Cr23C6-type Ni₂₃B₆
functional: PBEsol
ΔE_f: -0.22 eV atom⁻¹